r2SCAN predicts that MoSi2-type FeAl2 (No. 139) has a vibrational entropy at 50 K of 1.5 J/(mol K), a vibrational entropy at 100 K of 10.2 J/(mol K), a vibrational entropy at 200 K of 36.6 J/(mol K), a vibrational entropy at 298 K of 59.7 J/(mol K), a vibrational entropy at 600 K of 107.4 J/(mol K) and a vibrational entropy at 1000 K of 144.6 J/(mol K). r2SCAN gives O9 Rh2 Se3 (No. 176) a vibrational entropy at 50 K of 21 J/(mol K), a vibrational entropy at 100 K of 71 J/(mol K), a vibrational entropy at 200 K of 179 J/(mol K), a vibrational entropy at 298 K of 273 J/(mol K), a vibrational entropy at 600 K of 477 J/(mol K) and a vibrational entropy at 1000 K of 645 J/(mol K). r2SCAN+rVV10 predicts that ordered Cd0.25Zn0.75Se (No. 115) has a vibrational entropy at 50 K of 11.2 J/(mol K), a vibrational entropy at 100 K of 29.0 J/(mol K), a vibrational entropy at 200 K of 56.8 J/(mol K), a vibrational entropy at 298 K of 75.4 J/(mol K), a vibrational entropy at 600 K of 109.4 J/(mol K) and a vibrational entropy at 1000 K of 134.6 J/(mol K). r2SCAN+rVV10 gives Ba6 H1 O1 Rb2 Sb5 (No. 140) a vibrational entropy at 50 K of 146 J/(mol K), a vibrational entropy at 100 K of 324 J/(mol K), a vibrational entropy at 200 K of 546 J/(mol K), a vibrational entropy at 298 K of 686 J/(mol K), a vibrational entropy at 600 K of 939 J/(mol K) and a vibrational entropy at 1000 K of 1128 J/(mol K). r2SCAN+U predicts that Cr1 O7 P2 Tl1 (No. 14) has a vibrational entropy at 50 K of 26 J/(mol K), a vibrational entropy at 100 K of 66 J/(mol K), a vibrational entropy at 200 K of 142 J/(mol K), a vibrational entropy at 298 K of 207 J/(mol K), a vibrational entropy at 600 K of 354 J/(mol K) and a vibrational entropy at 1000 K of 482 J/(mol K). r2SCAN predicts that B4 Ho1 Mo1 (No. 55) has a vibrational entropy at 50 K of 3.6 J/(mol K), a vibrational entropy at 100 K of 17.4 J/(mol K), a vibrational entropy at 200 K of 51.6 J/(mol K), a vibrational entropy at 298 K of 84.6 J/(mol K), a vibrational entropy at 600 K of 166.2 J/(mol K) and a vibrational entropy at 1000 K of 237.0 J/(mol K). r2SCAN predicts that Ba2Pd(AsO4)2 (C2/m) has a vibrational entropy at 50 K of 35 J/(mol K), a vibrational entropy at 100 K of 103 J/(mol K), a vibrational entropy at 200 K of 220 J/(mol K), a vibrational entropy at 298 K of 311 J/(mol K), a vibrational entropy at 600 K of 503 J/(mol K) and a vibrational entropy at 1000 K of 660 J/(mol K). r2SCAN predicts that BaSrSn (Pnma) has a vibrational entropy at 50 K of 32.7 J/(mol K), a vibrational entropy at 100 K of 73.2 J/(mol K), a vibrational entropy at 200 K of 121.8 J/(mol K), a vibrational entropy at 298 K of 150.9 J/(mol K), a vibrational entropy at 600 K of 202.8 J/(mol K) and a vibrational entropy at 1000 K of 240.9 J/(mol K).